Simulation summary

crystal; symmetry; functional; result
AlAsS2; P2/c; DFT (r2SCAN); "unit cell volume 156.2 Å³; number of atoms in the cell 8; volume per atom 19.52 Å³"
NiPdO2; R-3m; DFT (PBEsol); "unit cell volume (hexagonal axes) 125.1 Å³; number of atoms in the cell 12"
YZn2Al2; P4/nmm; PET-MAD-S 1.6 (machine-learned potential); "unit cell volume 182.2 Å³; number of formula units Z 2"
Hf4CdC3; P63/mmc; PET-OMAD-S (machine-learned potential); unit cell volume (Z = 2) 235.9 Å³
Si4C; Cm; GFN1-xTB (tight binding); unit cell volume (20 atoms) 348.3 Å³
ZrSi6CGe6; R3m; MACE-MPA-0 (machine-learned potential); "unit cell volume (hexagonal axes, 42 atoms) 853.8 Å³; volume per atom 20.33 Å³"
O4N3H9S2; P1; DFT (r2SCAN); "unit cell volume (18 atoms) 186.7 Å³; volume per atom 10.37 Å³"
ZrTaC2; R3m; hybrid DFT (HSE06); "unit cell volume (hexagonal axes) 145.7 Å³; number of formula units Z 3"
Hg2Zn3SeTe4; R3m; DFT (r2SCAN); "unit cell volume (hexagonal axes) 900.7 Å³; number of formula units Z 3"
Zn3MgSeTe2S; Pm; DFT-LDA; unit cell volume (8 atoms) 194.2 Å³
Ga8Ni9Ca2; R-3m; DFT (r2SCAN); unit cell volume (hexagonal axes, 57 atoms) 786.6 Å³
Zn5SSe4; R3m; BLYP+U; "unit cell volume (hexagonal axes) 715.2 Å³; number of formula units Z 3; volume per atom 23.84 Å³"
PdAu4La; F-43m; revTPSS; unit cell volume (Z = 4) 466.4 Å³
Zr3HfSi4; Pm; DFT-LDA; "unit cell volume 270.0 Å³; number of formula units Z 2; volume per atom 16.88 Å³"
VBiSiO6; P-1; r²SCAN+rVV10; "unit cell volume 250.9 Å³; number of atoms in the cell 18; volume per atom 13.94 Å³"
InCd2AgO4; I-42m; DFT (r2SCAN); unit cell volume (Z = 2) 260.6 Å³
Ca2AgNi2V2O8(AsO4); P21/c; r²SCAN+U; "unit cell volume 992.0 Å³; number of atoms in the cell 80"
MoReTa2S8; Cm; PBE+D3(BJ); "unit cell volume 422.5 Å³; number of formula units Z 2"
InPt4Sc5; P4/mmm; DFT (PBEsol); "unit cell volume (Z = 1) 182.0 Å³; volume per atom 18.20 Å³"
GaTi3C; Cmcm; DFT (r2SCAN); unit cell volume (20 atoms) 280.9 Å³
ZnAu2MgSr2; Ibam; DFT (r2SCAN); "unit cell volume (24 atoms) 613.2 Å³; volume per atom 25.55 Å³"
RuInO4; R-3m; DFT (r2SCAN); unit cell volume (hexagonal axes, Z = 3) 187.2 Å³
RbBiO2; C2/c; DFT (r2SCAN); unit cell volume (Z = 4) 342.1 Å³
zinc-blende SiSn; -; DFT-LDA; "unit cell volume 207.1 Å³; number of formula units Z 4; volume per atom 25.88 Å³"